First-principles data

Task: estimate the HSE06 result for Mg2ZrTiO6 [#146] (1/1 superlattice) (remark: doubtful).
Answer: directionally averaged hole effective mass (harmonic mean) 4.783 mₑ

Q: What does r2SCAN+rVV10 give for Rb2MgCdAs2 [#115]?
A: The cell volume per atom is 28 Å3/atom.

Q: What does r2SCAN give for Au5Si [#1]?
A: The ρλ product along the least favorable axis is 25.9 ×10⁻¹⁶ Ω m².

Task: estimate the r2SCAN+rVV10 result for BaMgBi2 [#139].
Answer: E_f -0.8 eV per atom

Task: estimate the LDA result for AgSe [#12] (remark: doubtful: it relaxed to a cell whose proportions differ from the given one's by over 8%).
Answer: density of electronic states g(E) within roughly 0.4 eV on either side of the Fermi level 0.481 states/eV per atom

Q: What does HSE06 give for lead orthophosphate (Pb3(PO4)2) [#15]?
A: The calculated Eg^dir is 4.64 eV, the calculated band gap with SOC is 4.36 eV and the calculated SOC-corrected minimum direct gap is 4.36 eV.

Q: What does r2SCAN give for TlMnScS3 [Cmcm]?
A: The c-axis hole effective mass is 1.1 mₑ, the hole mass along the b-axis is 1.1 mₑ and the hole effective mass along a is 1.6 mₑ.

Q: What does HSE06 give for cubic cadmium telluride?
A: The net magnetic moment μ is 0.0 Bohr magnetons per atom.